DFT results

Within PET-MAD-S 1.6 (machine-learned potential), Sc2ZnSe4 spinel is found to have a unit cell volume (56 atoms) of 1330 Å³.
Within DFT-r2SCAN, Pd8Sc2P [Immm] is found to have a unit cell volume (22 atoms) of 345.4 Å³.
Within DFT-PBEsol, ordered Hf0.5Ti0.5O2 [I41/a] is found to have a unit cell volume of 250.3 Å³ and a number of atoms in the cell of 24.
NaCl-type RaS was studied in SCAN+rVV10, where its unit cell volume equals 284.4 Å³ and its number of formula units Z equals 4.
Fe2YAsN [Cmcm] was studied in DFT-r2SCAN, where its unit cell volume (Z = 4) equals 281.4 Å³.
Li4Bi3SbSe8 [R-3m] was studied in DFT-r2SCAN, where its unit cell volume (hexagonal axes, Z = 3) equals 1157 Å³.
Within DFT-r2SCAN, Ta2La2SrN6 [I4/mmm] is found to have a unit cell volume (Z = 2) of 338.8 Å³ and a volume per atom of 15.40 Å³.
Within PET-MAD-S 1.6 (machine-learned potential), InRuTaSc [P4mm] is found to have a unit cell volume (Z = 1) of 75.09 Å³.
Within DFT-r2SCAN, GaSnInTe3 [Fmm2] is found to have a unit cell volume (24 atoms) of 706.5 Å³ and a volume per atom of 29.44 Å³.
Within r²SCAN+rVV10, Rh5Y [P6/mmm] is found to have a unit cell volume of 98.76 Å³ and a number of formula units Z of 1.
Si3Ge5 [P-43m] was studied in DFT (LDA), where its unit cell volume equals 169.3 Å³ and its number of formula units Z equals 1.
Within r²SCAN+rVV10, AgTlCsBr3 [P21/m] is found to have a unit cell volume (Z = 2) of 449.9 Å³.